1. Li3CuO2 [Ibam], Li vacancy: a hydrogen-like model (on r²SCAN's band mass) (remark: a hydrogen-like estimate) acceptor charge transition level referenced to the VBM 0.13 eV, deepest defect level measured from the nearest band edge 0.13 eV
2. Lu2Ge2O7 [C2/m], Lu on Ge's site: r²SCAN, against HSE06's band edges acceptor charge transition level referenced to the VBM 1.62 eV, deepest defect level measured from the nearest band edge 1.62 eV